DFT results

AgInS2O8 [#12], free carriers (electrons) by HSE06 + SOC → Seebeck coefficient at 600 K (doping 1e+18 per cm³) -494 μV/K, Seebeck coefficient at 600 K (doping 1e+19 per cm³) -299 μV/K, Seebeck coefficient at 600 K (doping 1e+20 per cm³) -124 μV/K
Na2CrZr2Se6 [C2/m] by r²SCAN → distance to the next valence band of its spin 1.16 eV